Computed values

HSE06 run on CaTi2O2N2 in R-3m finished: computed band-gap energy = 1.8 eV